Calculated properties

r2SCAN meta-GGA gives MgNi$_2$Sc (No. 225) a cell volume per atom of 14.7 Å³ per atom.

HSE06 hybrid DFT predicts that InK$_5$Se$_4$ (No. 14) has a calculated min. direct gap of 2.58 eV.

r2SCAN meta-GGA predicts that C$_4$HfScTa$_2$ (No. 10) has a Re(ε) at 633 nm of 8.7 and an imaginary part of the dielectric constant at a wavelength of 633 nm of 10.

r2SCAN meta-GGA gives LaMgSn$_6$ (No. 123) a stiffness matrix element C$_{11}$ of 91.5 GPa, a stiffness matrix element C$_{12}$ of 36.3 GPa, a stiffness matrix element C$_{13}$ of 44.0 GPa, a stiffness matrix element C$_{33}$ of 72.9 GPa, a stiffness matrix element C$_{44}$ of 24.1 GPa and a stiffness matrix element C$_{66}$ of 15.5 GPa.